At the PBE level, InCu7O4 (P2/m) shows a unit cell volume (Z = 1) of 176.9 Å³.

At the r2SCAN level, orthorhombic ZrSbSe (No. 71) shows a unit-cell volume (Z = 4) of 283.1 Å³ and a volume per atom of 23.59 Å³.

According to r2SCAN, cubic Hf4Au4InGa3 (No. 215) has a unit cell volume of 247.4 Å³ and a number of formula units Z of 1.

At the r2SCAN+rVV10 level, tetragonal VMoNF5 (No. 103) shows a volume of the unit cell (16 atoms) of 230.1 Å³.

According to r2SCAN, Cd2Ir2O7 pyrochlore has a unit cell volume (88 atoms) of 1037 Å³.

According to PBEsol, SrLaCu2Sn12 (I4/mmm) has a volume of the conventional unit cell (Z = 2) of 862.9 Å³ and a volume per atom of 26.97 Å³.

According to r2SCAN+U, triclinic MnCr3(PO4)6 (No. 1) has a cell volume of 411.4 Å³, a number of formula units Z of 1 and a volume per atom of 12.10 Å³.

According to r2SCAN, rhombohedral Li2Ni3Ge (No. 166) has a unit cell volume (hexagonal axes) of 227.3 Å³, a number of atoms in the cell of 18 and a volume per atom of 12.63 Å³.

According to SCAN, Li2BaAsP (I4mm) has a unit cell volume (10 atoms) of 211.6 Å³ and a volume per atom of 21.16 Å³.

At the MACE-MPA-0 (machine-learned potential) level, orthorhombic Fe2Pd4CuPt (No. 65) shows a cell volume of 230.7 Å³, a number of atoms in the cell of 16 and a volume per atom of 14.42 Å³.

According to PBEsol, trigonal MgZn5S4Se2 (No. 156) has a volume of the conventional unit cell of 249.4 Å³, a number of formula units Z of 1 and a volume per atom of 20.79 Å³.

According to r2SCAN, trigonal YAl2Si2 (No. 164) has a conventional cell volume (5 atoms) of 100.1 Å³.

At the PBEsol level, rhombohedral AgBr3 (No. 166) shows a unit cell volume (hexagonal axes) of 361.2 Å³ and a number of atoms in the cell of 12.

At the r2SCAN level, L12 YPt3 shows a unit cell volume (4 atoms) of 68.79 Å³.

At the r2SCAN level, tulameenite (FePt2Cu) shows a unit cell volume (Z = 1) of 54.76 Å³.

According to r2SCAN, monoclinic FeRu2OsGeSi3 (No. 4) has a unit-cell volume (Z = 2) of 209.8 Å³.